Calculated properties

orthorhombic RbLi(BH4)2 (Cmc2_1) by r2SCAN → maximum electronic contribution to the Pockels coefficient 0.14 pm/V